We ran r2SCAN meta-GGA on Ra2ZrSi2O8 [P-3] and found that its cell volume V is 228.4 Å³, its number of atoms in the cell is 13 and its volume per atom is 17.57 Å³.

When Zr6C5O [C2/m] is calculated with GGA-PBEsol, the cell volume V (24 atoms) is 302.2 Å³.

We ran GGA-PBEsol on GeSi9 [Cm] and found that its cell volume V is 406.0 Å³, its number of formula units Z is 2 and its volume per atom is 20.30 Å³.

When RuNiSi2 [P4/mmm] is calculated with r2SCAN meta-GGA, the cell volume V (4 atoms) is 46.73 Å³.

We ran r2SCAN meta-GGA on LiNbRhGa [F-43m] and found that its cell volume V is 226.9 Å³ and its number of atoms in the cell is 16.

When ZrGeSb [P4/nmm] is calculated with GGA-PBEsol, the cell volume V is 123.4 Å³ and the number of formula units Z is 2.

When moncheite (platinum ditelluride) is calculated with GGA-PBE, the cell volume V is 77.78 Å³ and the number of atoms in the cell is 3.

When GaAsSe [R-3m] is calculated with r²SCAN+rVV10, the cell volume V (hexagonal axes, Z = 6) is 449.1 Å³ and the volume per atom is 24.95 Å³.

When pyrite-type platinum diantimonide [Pa-3] is calculated with optB88-vdW, the cell volume V is 283.7 Å³ and the number of atoms in the cell is 12.

When Hg3ZnSTeSe2 [Amm2] is calculated with optB88-vdW, the cell volume V is 476.8 Å³ and the number of formula units Z is 2.

We ran r2SCAN meta-GGA on Rb3PdH5 [P4/mbm] and found that its cell volume V (18 atoms) is 359.8 Å³ and its volume per atom is 19.99 Å³.

When CaPd2Bi2 [P4/nmm] is calculated with r2SCAN meta-GGA, the cell volume V is 248.8 Å³ and the number of formula units Z is 2.

We ran r2SCAN meta-GGA on MnFePd2 [P4/mmm] and found that its cell volume V (4 atoms) is 57.00 Å³ and its volume per atom is 14.25 Å³.

We ran PET-OMAD-S+D3(BJ) (machine-learned potential) on MgZnO2 [R-3m] and found that its cell volume V (hexagonal axes, 12 atoms) is 111.9 Å³.

When CaAl4 [I4/mmm] is calculated with GGA-PBEsol, the cell volume V is 207.2 Å³ and the number of atoms in the cell is 10.

We ran GGA-PBE on B2 MgHg and found that its cell volume V is 42.94 Å³, its number of formula units Z is 1 and its volume per atom is 21.47 Å³.

We ran optPBE-vdW on MgTaOs2 [P4/mmm] and found that its cell volume V (Z = 1) is 63.40 Å³.

We ran r2SCAN meta-GGA on Hf2ZrNbSi4 [Pmm2] and found that its cell volume V (Z = 1) is 138.3 Å³ and its volume per atom is 17.29 Å³.

We ran r2SCAN meta-GGA on spinel LiTi2O4 and found that its cell volume V (Z = 8) is 593.0 Å³.

We ran r2SCAN meta-GGA on Ca2CuFeO3S [P4/nmm] and found that its cell volume V (Z = 2) is 216.0 Å³.

When Ca4IrRhAg2N2 [I4/mmm] is calculated with MACE-MPA-0 (machine-learned potential), the cell volume V is 389.1 Å³ and the number of formula units Z is 2.

We ran HSE06 hybrid DFT on zinc-blende BeS [F-43m] and found that its cell volume V is 114.4 Å³ and its number of atoms in the cell is 8.

When Si2BP [I-42d] is calculated with r²SCANh, the cell volume V is 242.1 Å³ and the number of formula units Z is 4.

We ran GGA-PBEsol on Lu2BiTe [C2/m] and found that its cell volume V is 221.0 Å³, its number of atoms in the cell is 8 and its volume per atom is 27.63 Å³.

When Hf2CO [P4/nmm] is calculated with r2SCAN meta-GGA, the cell volume V (Z = 2) is 96.93 Å³.

When YIrZn [Cmcm] is calculated with r2SCAN meta-GGA, the cell volume V (Z = 4) is 226.2 Å³.

We ran r2SCAN meta-GGA on Nd3P2Te [P-3m1] and found that its cell volume V (Z = 1) is 166.7 Å³.

When α-cristobalite silicon dioxide [P41212] is calculated with PET-OMAD-S (machine-learned potential), the cell volume V is 178.2 Å³ and the number of formula units Z is 4.

We ran HSEsol on Rb2CuRhCl6 [P-3m1] and found that its cell volume V is 248.8 Å³ and its number of formula units Z is 1.

When PtPdSi2 [Pmn21] is calculated with r2SCAN meta-GGA, the cell volume V (8 atoms) is 119.6 Å³.

When alpha-potassium hydrogen difluoride [I4/mcm] is calculated with DFT-LDA, the cell volume V is 193.2 Å³ and the number of formula units Z is 4.

When FeSi4P4 [P1] is calculated with GGA-PBE, the cell volume V is 144.6 Å³, the number of atoms in the cell is 9 and the volume per atom is 16.07 Å³.